DFT results

formula & symmetry & theory & result \\
\hline
YAl4N5 & Cmc21 & r2SCAN & mass density 3.83 g/cm³; signed distance to the hull of all other phases (positive above) 134 meV atom⁻¹; cohesive energy of the solid 5.81 eV atom⁻¹ \\
InGa$_{3}$BSb$_{5}$ & #160 & PET-OMat-S (machine-learned potential) & Voigt–Reuss–Hill shear modulus 24.67 GPa; Hill Young's modulus E$_{H}$ 63.05 GPa; elastic stiffness c11 79.88 GPa; elastic stiffness c12 30.06 GPa; elastic stiffness c13 26.80 GPa; elastic stiffness c33 100.0 GPa \\